Calculated properties

With r2SCAN+rVV10, we obtain for GeCl2 (Pnma) a cell volume V of 301.7 Å³, a number of atoms in the cell of 12 and a volume per atom of 25.14 Å³.

Calculations on CaCuP2O7 (P21/c) with PBEsol yield a cell volume V of 516.1 Å³ and a number of atoms in the cell of 44.